| crystal | space group | case | method | result |
|---|---|---|---|---|
| Sr3In8Ge3 | Immm | - | r2SCAN meta-GGA | ε_1 at 633 nm -9.6; dielectric loss factor ε″ at 633 nm wavelength 27 |
| 2H-CuAlO2 | P63/mmc | electrons | HSE06 with spin–orbit coupling | maximum power factor divided by relaxation time at 900 K 70 ×10¹⁰ W/(m K² s) |
| RuAl(110)/Ta2O5(100) (B-type pentoxide type) interface | - | - | r²SCAN+rVV10 | interface distance d_int 1.69 Å |
| CoB2 | No. 59 | - | PET-OMat-S (machine-learned potential) | lowest optical-branch frequency at the BZ center (negative for an imaginary mode) 196.3 cm⁻¹ |
| MgFePt2 | No. 123 | biaxial ε_∥ = +0.5%, (001) plane | DFT (PBEsol) | lowest optical-branch frequency at the BZ center (negative for an imaginary mode) 83.57 cm⁻¹ |
| La2Cl3I3 | P-6 | - | PET-MAD-S 1.6 (machine-learned potential) | lowest optical-branch frequency at the BZ center (negative for an imaginary mode) 65.44 cm⁻¹ |
| InBi | P2/m | P2/m order with 50% unlike pairs | DFT-LDA | D(E) averaged from about 0.4 eV below to about 0.4 eV above E_F 0.480 states/eV per atom |
| ZrSnSe4 | Imm2 | at 300 K | r²SCAN+rVV10 | lattice thermal conductivity along the a axis within a single 100 nm grain 3.5 W/m-K; κ_L along b in a single 100 nm grain 2.2 W/m-K; lattice contribution to the thermal conductivity along c within one grain of size 100 nm 0.48 W/m-K |